We ran HSEsol on Cu<sub>2</sub>ScMg (Fm-3m) and found that its softest optical mode frequency at q = 0 (negative if unstable) is 94.14 cm-1. We ran DFT (PBEsol) on IrRbS<sub>2</sub> (P6<sub>3</sub>/mmc) and found that its softest optical mode frequency at q = 0 (negative if unstable) is 40.65 cm-1. We ran PET-OMat-S (machine-learned potential) on Co<sub>3</sub>WTi<sub>4</sub> (P4/mmm) and found that its softest optical mode frequency at q = 0 (negative if unstable) is 70.64 cm-1. We ran hybrid DFT (HSE06) on In<sub>4</sub>AgNi (P4/mmm) and found that its softest optical mode frequency at q = 0 (negative if unstable) is 69.54 cm-1. We ran hybrid DFT (HSE06) on Al<sub>3</sub>GaN<sub>2</sub>P<sub>2</sub> (P3m1) and found that its softest optical mode frequency at q = 0 (negative if unstable) is 82.75 cm-1. We ran HISS on TaRu3Al2 (P4/mmm) and found that its softest optical mode frequency at q = 0 (negative if unstable) is 99.32 cm-1. We ran DFT (r2SCAN) on In<sub>2</sub>TlCsCl<sub>4</sub> (P2/m) and found that its softest optical mode frequency at q = 0 (negative if unstable) is -73.66 cm-1, its average ε<sub>∞</sub> is 3.770 and its zero-frequency electronic refractive index (directional average) is 1.942. We ran HSE12+SOC on AlB2-type ZrB2 (P6/mmm) (+6.75% shear strain between [11-20] and [1-100]) and found that its softest optical mode frequency at q = 0 (negative if unstable) is 444.6 cm-1. When Al<sub>2</sub>PN (Amm2) is calculated with rev-vdW-DF2, the softest optical mode frequency at q = 0 (negative if unstable) is -227.0 cm-1, the photon energy at which the absorption coefficient reaches 10 μm⁻¹ is 2.286 eV, the optical reflectivity at a wavelength of 589 nm is 29.06 %, the real part of the complex refractive index at 589 nm is 3.287, the k at 589 nm is 0.395 and the real part of the complex refractive index at 193 nm is 1.775. When Pt<sub>5</sub>ScSi (P4/mmm) is calculated with MACE-MPA-0 (machine-learned potential), the softest optical mode frequency at q = 0 (negative if unstable) is 74.86 cm-1. We ran DFT (r2SCAN) on V2B3 (Cmcm) (+1% biaxial strain in the (001) plane) and found that its softest optical mode frequency at q = 0 (negative if unstable) is 186.1 cm-1. We ran HSE06+D3 on 2H-WSe<sub>2</sub> and found that its softest optical mode frequency at q = 0 (negative if unstable) is 20.77 cm-1. When Mg<sub>2</sub>SrTeO<sub>6</sub> (R-3) (under an applied pressure of 5 GPa) is calculated with DFT (r2SCAN), the softest optical mode frequency at q = 0 (negative if unstable) is 103.2 cm-1, the average ε<sub>∞</sub> is 3.177, the zero-frequency electronic refractive index (directional average) is 1.782 and the optical anisotropy Δn (n<sub>e</sub> − n<sub>o</sub>) is 0.043. We ran rVV10 on Hf2Se3Te (Cm) (at 2 GPa) and found that its softest optical mode frequency at q = 0 (negative if unstable) is 53.93 cm-1. When CuO (P4<sub>2</sub>/mmc) ((100) biaxial strain, ε<sub>∥</sub> = +4.5%, ε<sub>⊥</sub> = 0) is calculated with DFT (PBEsol), the softest optical mode frequency at q = 0 (negative if unstable) is 170.4 cm-1. When YLa<sub>3</sub>B<sub>4</sub>S<sub>12</sub> (Pm) is calculated with DFT (r2SCAN), the softest optical mode frequency at q = 0 (negative if unstable) is 32.07 cm-1, the average ε<sub>∞</sub> is 5.300 and the zero-frequency electronic refractive index (directional average) is 2.302. We ran DFT (r2SCAN) on MnTi<sub>4</sub> (I4/m) and found that its softest optical mode frequency at q = 0 (negative if unstable) is 70.13 cm-1. When YRuRh2C (P4/mmm) is calculated with DFT (PBEsol), the softest optical mode frequency at q = 0 (negative if unstable) is 107.9 cm-1. When GeGa<sub>2</sub>O<sub>4</sub> (Ama2) ((010) biaxial strain, ε<sub>∥</sub> = +2%, ε<sub>⊥</sub> = 0) is calculated with DFT (r2SCAN), the softest optical mode frequency at q = 0 (negative if unstable) is 43.43 cm-1, the average ε<sub>∞</sub> is 3.499 and the zero-frequency electronic refractive index (directional average) is 1.871. We ran DFT (LDA) on Bi<sub>4</sub>SnS<sub>7</sub> (P-3m1) and found that its softest optical mode frequency at q = 0 (negative if unstable) is 22.23 cm-1. We ran DFT (r2SCAN) on GaTi<sub>5</sub> (Cmmm) and found that its softest optical mode frequency at q = 0 (negative if unstable) is 166.3 cm-1. When Cu<sub>2</sub>SrO<sub>3</sub> (Pmmn) (-0.5% uniaxial strain parallel to [001]) is calculated with DFT (PBEsol), the softest optical mode frequency at q = 0 (negative if unstable) is 31.93 cm-1. When PbCdO<sub>3</sub> (R-3) (in the CdSnO<sub>3</sub> lattice) is calculated with DFT (PBEsol), the softest optical mode frequency at q = 0 (negative if unstable) is 88.01 cm-1. We ran MACE-MPA-0 (machine-learned potential) on CuLaS<sub>2</sub> (Pmma) and found that its softest optical mode frequency at q = 0 (negative if unstable) is -41.46 cm-1.